## Sc3Al (Pm-3m)
PBEsol results
volume of the conventional unit cell: 83.61 Å³
number of formula units Z: 1
volume per atom: 20.90 Å³

## MgPt$_{2}$Zn (P4/mmm, no. 123)
r2SCAN results
volume of the conventional unit cell: 59.20 Å³
number of formula units Z: 1